Calculated properties

HSE06+D3 predicts that PoSe2 [Pbca, orthorhombic] has a total magnetic moment per atom of 0.00 μB per atom. r²SCAN gives BiCdS2Cl [Pnma, orthorhombic] an ε_s of 27.2.